DFT results

[vdW-DF2] C15 ZrCr2 in Fd-3m: total spin moment per formula unit = 0.00 μB
[r²SCAN] monoclinic GeK2Te4 in No. 14: total spin moment per formula unit = 0.00 μB
[r2SCAN+U+rVV10] CuMg3O4 in I4/mmm: total spin moment per formula unit = 0.00 μB
[r2SCAN+U] triclinic Cr19O48 in No. 2 (remark: the magnetic order is undecided): total spin moment per formula unit = 6.00 μB